Computed values

[DFT-r2SCAN] La2Co2Te (P63/mmc): shear modulus = 29.5 GPa, Young's modulus = 77.4 GPa, Poisson ratio = 0.31, density = 6.77 g/cm³, hydrostatic bulk modulus = 68.1 GPa, universal anisotropy index = 0.13
[r2SCAN shifted to the HSE06 gap] SrBaBr2F2 (P4mm): onset of direct absorption at 1 per μm = 6.53 eV, computed onset above band gap = 0.43 eV, onset of direct absorption at 10 per μm = 7.08 eV, direct absorption at 589 nm = 0.00 per μm, efficiency of an ideal solar cell 0.5 μm thick by direct absorption = 0.0 %
[DFT-r2SCAN] lanthanum aluminium oxide (C2/c): formation energy = -3.48 eV per atom; vs experiment: La2Al2O6 (R-3c): formation enthalpy -3588 kJ/mol (298 K)
[r2SCAN+U] Ba3Mn2TiO9 (P63/mmc): electron effective mass = 12.00 electron masses